DFT results

Formula, Space group, Functional, Unit cell volume [Å³], Number of formula units Z
MgZnAl₄O₈, "F4̄3m, cubic", DFT-PBEsol, 532.0, 4